Calculated properties

With PBE0, we obtain for wolframite-type MnMoO4 (P2/c) (remark: in its own antiferromagnetic order) a total magnetic moment of 0.00 μB/formula unit.
Calculations on RuNiCo (P3m1) with GGA-PBE yield a net magnetic moment per f.u. of 0.00 μ_B.
With r²SCAN, we obtain for MgRhIn2 (Cmcm) a net magnetic moment of 0.00 μB/formula unit.
With GGA-PBEsol, we obtain for WFeCo4Al2 (R-3m) (remark: another spin order may be lower) a magnetic moment of 7.47 μB per formula unit.
With vdW-DF2, we obtain for BiCrS2Br2 (Pmm2) (remark: another spin order may be lower) a net magnetic moment of 3.00 μB/formula unit.
With r²SCAN, we obtain for CsKLi12S7 (P-6) a net magnetic moment of 0.00 μB/formula unit.
Calculations on NiPt (Pmma) with GGA-PBEsol yield a total magnetic moment per formula unit of 1.00 μB.
With r²SCAN, we obtain for Na2HfO3 (C2/c) a total magnetic moment of 0.00 μB/formula unit.
With GGA-PBEsol, we obtain for W2Fe3P (P63/mmc) (remark: the magnetic order is undecided) a total spin moment of 2.16 μB per formula unit.
Calculations on LiRh(AsO4)F (P-1) with r²SCAN yield a magnetic moment per formula unit of 0.00 μB.
Calculations on ScMn2Co5B2 (P4/mbm) with GGA-PBE (remark: another spin order may be lower) yield a total magnetic moment of 8.57 μB/formula unit.
Calculations on SiP (P-3c1) with r2SCAN+rVV10 yield a net moment of 0.00 μB/formula unit.